Calculated properties

Si<sub>2</sub>Sn (No. 156) by MACE-MPA-0 (machine-learned potential) → conventional cell volume (Z = 2) 150.8 Å³, volume per atom 25.14 Å³
AlAs<sub>2</sub>Ga<sub>6</sub>InSb<sub>6</sub> (No. 44) by r²SCAN → conventional cell volume 902.7 Å³, number of formula units Z 2
C<sub>2</sub>In<sub>2</sub>TaTi<sub>3</sub> (No. 156) by PET-MAD-S 1.6 (machine-learned potential) → conventional cell volume 120.6 Å³, number of formula units Z 1, volume per atom 15.07 Å³
Ag2MgGeTe4 (Pmn21) by r²SCAN → conventional cell volume 511.0 Å³, number of formula units Z 2
LiRbSe (No. 216) by r²SCAN → conventional cell volume 399.9 Å³, number of atoms in the cell 12
Ag<sub>3</sub>AlNi (No. 8) by GGA-PBEsol → conventional cell volume 151.5 Å³, number of formula units Z 2, volume per atom 15.15 Å³
Ga<sub>2</sub>NbV<sub>2</sub> (No. 127) by PET-MAD-S 1.6 (machine-learned potential) → conventional cell volume 148.2 Å³, number of atoms in the cell 10
Li2CuAs (P63/mmc) by LDA → conventional cell volume 111.2 Å³, number of formula units Z 2, volume per atom 13.91 Å³
Cs<sub>8</sub>Se<sub>3</sub> (No. 221) by r²SCAN+rVV10 → conventional cell volume 612.7 Å³, number of atoms in the cell 11, volume per atom 55.70 Å³
NS<sub>3</sub>Y<sub>4</sub> (No. 65) by MACE-MPA-0 (machine-learned potential) → conventional cell volume 314.4 Å³, number of formula units Z 2, volume per atom 19.65 Å³
LaN<sub>2</sub>OTa (No. 69) by HSE → conventional cell volume 520.2 Å³, number of formula units Z 8
AsLi<sub>3</sub> (No. 194) by r²SCAN → conventional cell volume 129.1 Å³, number of atoms in the cell 8
MnFeCl4 (P-421m) by r²SCAN+U → conventional cell volume (12 atoms) 266.0 Å³, volume per atom 22.17 Å³
CMg<sub>2</sub>Na<sub>2</sub>Se (No. 25) by PW91 → conventional cell volume 136.3 Å³, number of formula units Z 1
Mn<sub>2</sub>PdPt (No. 47) by r²SCAN → conventional cell volume 59.32 Å³, number of formula units Z 1, volume per atom 14.83 Å³
α-O<sub>2</sub>Te (No. 92) by GGA-PBE → conventional cell volume 191.2 Å³, number of atoms in the cell 12
GeIn<sub>2</sub>STe<sub>2</sub> (No. 107) by GGA-PBEsol → conventional cell volume (Z = 2) 309.1 Å³, volume per atom 25.76 Å³
pyrite-type MnTe<sub>2</sub> by PET-OMATPES (a learned potential that was trained on r²SCAN), at its own relaxed structure and not DFT's → conventional cell volume (Z = 4) 343.6 Å³
I<sub>9</sub>Rb<sub>3</sub>W<sub>2</sub> (No. 160) by r²SCAN+rVV10 → conventional cell volume (hexagonal axes) 1625 Å³, number of formula units Z 3, volume per atom 38.69 Å³
SiSn (P3m1) by r²SCAN → conventional cell volume 543.6 Å³, number of formula units Z 10
Ba<sub>3</sub>MoSe<sub>6</sub> (No. 12) by PET-MAD-S 1.6 (machine-learned potential) (remark: doubtful: it relaxed to a cell whose proportions differ from the given one's by over 8%) → conventional cell volume 634.0 Å³, number of formula units Z 2, volume per atom 31.70 Å³
HfNi<sub>3</sub>Sn<sub>2</sub> (No. 164) by GGA-PBE → conventional cell volume 95.46 Å³, number of atoms in the cell 6
MoO<sub>6</sub>V<sub>3</sub> (No. 146) by r²SCAN (remark: doubtful) → conventional cell volume (hexagonal axes) 308.0 Å³, number of atoms in the cell 30, volume per atom 10.27 Å³
AlGaZn (No. 166) by PET-OMat-S (machine-learned potential) → conventional cell volume (hexagonal axes, 18 atoms) 332.4 Å³